First-principles data

- C₂H₉MnNO₇P₂ (Cc): HSE06 hybrid DFT theoretical min. direct gap 5.68 eV